r²SCAN0 predicts that BaAlGeH (space group P3m1, No. 156) has a calculated minimum direct energy gap of 2.542 eV.

DFT-HSE06 predicts that KAg₂SbS₄ (space group I4̄2m, No. 121) has a calculated E_gap of 1.27 eV.